First-principles data

PBE gives HfSi4C5 (Cm) a volume of the unit cell of 230.1 Å³ and a number of formula units Z of 2.
MACE-MPA-0 (machine-learned potential) predicts that rhombohedral BaMgTl2Cl6 (R-3) has a volume of the unit cell (hexagonal axes, Z = 3) of 967.5 Å³.